{"formula": "Rh2AgSi", "sg": "P4/mmm", "xc": "r2SCAN", "electric field gradient Vzz at Rh [×10²¹ V/m²]": 0.92, "ηQ(Rh)": 0.00, "electric field gradient Vzz at Ag [×10²¹ V/m²]": 2.98, "ηQ(Ag)": 0.00, "electric field gradient Vzz at Si [×10²¹ V/m²]": -1.80, "ηQ(Si)": 0.00}
{"formula": "FeV2Se5", "sg": "Cmcm", "xc": "r²SCAN+rVV10", "electric field gradient Vzz at Fe [×10²¹ V/m²]": 5.60, "ηQ(Fe)": 0.21, "electric field gradient Vzz at V [×10²¹ V/m²]": -2.34, "ηQ(V)": 0.24, "magnitude of CQ(V) [MHz]": 2.94, "highest nuclear quadrupole resonance frequency of vanadium [MHz]": 0.627}
{"formula": "Ba5Rh2Au2", "sg": "Cmce", "xc": "r2SCAN", "electric field gradient Vzz at Rh [×10²¹ V/m²]": -3.53, "ηQ(Rh)": 0.46}
{"formula": "Rh5Pd", "sg": "Cmmm", "xc": "r2SCAN", "electric field gradient Vzz at Pd [×10²¹ V/m²]": -0.37, "ηQ(Pd)": 0.52, "magnitude of CQ(Pd) [MHz]": 5.96, "highest nuclear quadrupole resonance frequency of palladium [MHz]": 1.71}
{"formula": "FePd4Cu4", "sg": "I4/mmm", "xc": "r2SCAN", "electric field gradient Vzz at Cu [×10²¹ V/m²]": 2.09, "ηQ(Cu)": 0.82, "magnitude of CQ(Cu) [MHz]": 11.1, "highest nuclear quadrupole resonance frequency of copper [MHz]": 6.15}
{"formula": "AgNiCo3O8", "sg": "C2/m", "xc": "r²SCAN+U", "electric field gradient Vzz at Ag [×10²¹ V/m²]": -2.71, "ηQ(Ag)": 0.80, "electric field gradient Vzz at Ni [×10²¹ V/m²]": 1.01, "ηQ(Ni)": 0.15, "magnitude of CQ(Ni) [MHz]": 3.94, "highest nuclear quadrupole resonance frequency of nickel [MHz]": 1.98}
{"formula": "MgCu2-type PrFe2", "xc": "r2SCAN", "electric field gradient Vzz at Pr [×10²¹ V/m²]": 0.00, "electric field gradient Vzz at Fe [×10²¹ V/m²]": -6.58, "ηQ(Fe)": 0.00}
{"formula": "MgNbB4", "sg": "Immm", "xc": "r2SCAN", "electric field gradient Vzz at Mg [×10²¹ V/m²]": 0.76, "ηQ(Mg)": 0.10, "magnitude of CQ(Mg) [MHz]": 3.64, "highest nuclear quadrupole resonance frequency of magnesium [MHz]": 1.09, "electric field gradient Vzz at Nb [×10²¹ V/m²]": -3.34, "ηQ(Nb)": 0.21}
{"formula": "Co2RuIr", "sg": "I-4m2", "xc": "r2SCAN", "electric field gradient Vzz at Ru [×10²¹ V/m²]": -0.61, "ηQ(Ru)": 0.00}
{"formula": "Cs2NaAsBr6", "sg": "Fm-3m", "xc": "r²SCAN+rVV10", "electric field gradient Vzz at Cs [×10²¹ V/m²]": 0.00, "electric field gradient Vzz at Na [×10²¹ V/m²]": 0.00, "electric field gradient Vzz at As [×10²¹ V/m²]": 0.00, "electric field gradient Vzz at Br [×10²¹ V/m²]": 30.6, "ηQ(Br)": 0.00, "magnitude of CQ(Br) [MHz]": 228}
{"formula": "TlNp2Cl7", "sg": "C2/m", "xc": "r²SCAN+U", "electric field gradient Vzz at Tl [×10²¹ V/m²]": -13.1, "ηQ(Tl)": 0.83}
{"formula": "CaGa6Se10", "sg": "C2", "xc": "r²SCAN+rVV10", "electric field gradient Vzz at Ca [×10²¹ V/m²]": -1.65, "ηQ(Ca)": 0.51, "magnitude of CQ(Ca) [MHz]": 1.63, "highest nuclear quadrupole resonance frequency of calcium [MHz]": 0.341}
{"formula": "PtGeSe4", "sg": "C2/m", "xc": "r²SCAN+rVV10", "electric field gradient Vzz at Ge [×10²¹ V/m²]": -2.87, "ηQ(Ge)": 0.48, "magnitude of CQ(Ge) [MHz]": 13.6, "highest nuclear quadrupole resonance frequency of germanium [MHz]": 2.22}
{"formula": "La2NiRhSi4", "sg": "Amm2", "xc": "r2SCAN", "electric field gradient Vzz at Ni [×10²¹ V/m²]": -3.70, "ηQ(Ni)": 0.02, "magnitude of CQ(Ni) [MHz]": 14.5, "highest nuclear quadrupole resonance frequency of nickel [MHz]": 7.25, "electric field gradient Vzz at Rh [×10²¹ V/m²]": -5.37, "ηQ(Rh)": 0.04}
{"formula": "Ca2Co2B2P4O16(OH)2·4H2O", "sg": "P-1", "xc": "r²SCAN+U", "electric field gradient Vzz at Ca [×10²¹ V/m²]": -2.14, "ηQ(Ca)": 0.18, "magnitude of CQ(Ca) [MHz]": 2.12, "highest nuclear quadrupole resonance frequency of calcium [MHz]": 0.452, "electric field gradient Vzz at Co [×10²¹ V/m²]": -8.64, "ηQ(Co)": 0.83}
{"formula": "Ag2MnSnSe4", "sg": "Pmn2_1", "xc": "r²SCAN+rVV10", "electric field gradient Vzz at Sn [×10²¹ V/m²]": 1.68, "ηQ(Sn)": 0.30}
{"formula": "Ca2MgAu4Zn3", "sg": "P-4m2", "xc": "r2SCAN", "electric field gradient Vzz at Ca [×10²¹ V/m²]": 1.03, "ηQ(Ca)": 0.21, "magnitude of CQ(Ca) [MHz]": 1.01, "highest nuclear quadrupole resonance frequency of calcium [MHz]": 0.216, "electric field gradient Vzz at Mg [×10²¹ V/m²]": -0.13, "ηQ(Mg)": 0.00}
{"formula": "LuPtSn", "sg": "P-62m", "xc": "r2SCAN", "electric field gradient Vzz at Lu [×10²¹ V/m²]": -8.88, "ηQ(Lu)": 0.96, "magnitude of CQ(Lu) [MHz]": 750, "highest nuclear quadrupole resonance frequency of lutetium [MHz]": 145, "electric field gradient Vzz at Sn [×10²¹ V/m²]": 7.53, "ηQ(Sn)": 0.75}
{"formula": "Mg3Si2", "sg": "C2/c", "xc": "r2SCAN", "electric field gradient Vzz at Si [×10²¹ V/m²]": 2.50, "ηQ(Si)": 0.70}
{"formula": "V4Ga5Al", "sg": "P4/m", "xc": "r2SCAN", "electric field gradient Vzz at V [×10²¹ V/m²]": -0.68, "ηQ(V)": 0.60, "magnitude of CQ(V) [MHz]": 0.853, "highest nuclear quadrupole resonance frequency of vanadium [MHz]": 0.176, "electric field gradient Vzz at Al [×10²¹ V/m²]": -2.01, "ηQ(Al)": 0.00}
{"formula": "Zr2PdAs2", "sg": "P6_3/mmc", "xc": "r2SCAN", "electric field gradient Vzz at Zr [×10²¹ V/m²]": -1.13, "ηQ(Zr)": 0.00, "magnitude of CQ(Zr) [MHz]": 4.82, "highest nuclear quadrupole resonance frequency of zirconium [MHz]": 1.45}
{"formula": "C16H12Cl4CuN2O5", "sg": "P-1", "xc": "r²SCAN+rVV10", "electric field gradient Vzz at Cu [×10²¹ V/m²]": -13.8, "ηQ(Cu)": 0.97, "magnitude of CQ(Cu) [MHz]": 73.5, "highest nuclear quadrupole resonance frequency of copper [MHz]": 42.1}
{"formula": "CaCoZnGa2", "sg": "P4/mmm", "xc": "r2SCAN", "electric field gradient Vzz at Ga [×10²¹ V/m²]": -16.3, "ηQ(Ga)": 0.15, "magnitude of CQ(Ga) [MHz]": 67.5, "highest nuclear quadrupole resonance frequency of gallium [MHz]": 33.9}
{"formula": "potassium lanthanum fluoride", "sg": "Pnma", "xc": "r2SCAN", "electric field gradient Vzz at K [×10²¹ V/m²]": 1.37, "ηQ(K)": 0.72, "magnitude of CQ(K) [MHz]": 2.00, "highest nuclear quadrupole resonance frequency of potassium [MHz]": 1.08, "electric field gradient Vzz at La [×10²¹ V/m²]": -4.48, "ηQ(La)": 0.54}